Mobile holes (h⁺) in Ca2F6Zn (P21/c) was studied in r2SCAN + SOC (remark: The holes are so heavy that they may hop rather than move in bands, which the calculation assumes), where its Seebeck coefficient α for a doping density of 1e+18/cm³ at room temperature equals 831 μV/K, its Seebeck coefficient α for a doping density of 1e+19/cm³ at room temperature equals 633 μV/K, its Seebeck coefficient α for a doping density of 1e+20/cm³ at room temperature equals 434 μV/K and its Seebeck coefficient α for a doping density of 1e+21/cm³ at room temperature equals 232 μV/K.